Simulation summary

Compound	Space group	Method	Nickel 3d occupation number per atom	Centre of gravity of the occupied Ni 3d states with respect to the Fermi energy [eV]	Rhodium 4d occupation number per atom	Centre of gravity of the occupied Rh 4d states with respect to the Fermi energy [eV]	Germanium 4s occupation number per atom	Centre of gravity of the occupied Ge 4s states with respect to the Fermi energy [eV]
NiRhGe	Pnma	r²SCAN	8.9	-1.89	8.4	-2.58	1.4	-9.89